FeCrNb₂ [No. 225]; r2SCAN meta-GGA; net magnetic moment: 0.00 μB per atom
PbPdTi [No. 216]; r2SCAN meta-GGA; mean electron effective mass: 1.00 electron masses
AcHClI [No. 160]; rVV10 (remark: doubtful); hole mass (harmonic mean over directions): 1.723 m_e
MnAg₂GeTe₄ [No. 121]; r2SCAN meta-GGA; net magnetic moment: 0.00 μB per atom
Ti₃W₂Ta₄ [No. 164]; GGA-PBEsol; lowest optical phonon at the zone centre (negative if imaginary): 60.59 cm⁻¹; resistivity from phonons at 300 K (in the basal plane): 42.07 μΩ cm; resistivity from phonons at 300 K (along c): 41.42 μΩ cm; electron-phonon coupling constant λ: 0.924; electrons' mean free path at 300 K: 1.938 nm
AgPtO₅As [No. 15]; r²SCANh; calculated least direct gap: 1.01 eV; density: 7.73 g/cm³; energy above competing phases: 71 meV/atom
HfSeS [No. 11], at T = 600 K; r²SCAN+rVV10; lattice thermal conductivity within one 100 nm grain (a): 3.8 W/(m K); lattice thermal conductivity within one 100 nm grain (b): 4.1 W/(m K); lattice thermal conductivity within one 100 nm grain (c): 0.61 W/(m K)
EuH₂ [No. 62], (001) slab, 13.8 Å thick; GGA-PBEsol; surface electron affinity: 2.03 eV
AlBa₂H₇ [No. 15]; r2SCAN meta-GGA; nearest neighbours (Al–H): 1.73 Å; nearest neighbours (Ba–H): 2.58 Å
Mn5Si3-type V₅Si₃, As in dilute solid solution; r2SCAN meta-GGA (remark: it replaces Si; with a chemical potential of -0.92 eV for the replaced atom); heat of solution from its element: -0.76 eV
AuNa₂P [No. 194]; HSE06 hybrid DFT; volume: 19.9 Å³ per atom
Zr₂SiSb₃ [No. 115]; SevenNet-l3i5 (machine-learned potential) (remark: without LO-TO splitting); highest zone-center phonon frequency: 228 cm⁻¹
Ti₂Rb₃Br₉ [No. 36]; r²SCAN+U+rVV10 shifted to the HSE06 gap; refractive index at long wavelengths: 1.89; electronic permittivity: 3.57; refractive index at 589 nm: 1.97; birefringence at long wavelengths: 0.025; birefringence at 589 nm: 0.044; onset of direct absorption at 1 per μm: 2.43 eV
In6Se7 [P21/m]; HSEsol; net magnetic moment: 0.00 μB per atom
HfCu₂Ba₂Se₅ [No. 12]; HSE06 hybrid DFT; calculated least direct gap: 1.14 eV; calculated band gap with spin-orbit coupling: 0.81 eV; density: 6.39 g/cm³; energy above competing phases: -2 meV/atom
Al₂Ag₂MgLa [No. 164]; r2SCAN meta-GGA; states at the Fermi level per eV per atom of its element (La 5d): 1.50; states at the Fermi level per eV per atom of its element (La 4f): 0.076; states at the Fermi level per eV per atom of its element (Ag 4d): 0.076; states at the Fermi level per eV per atom of its element (Al 3p): 0.64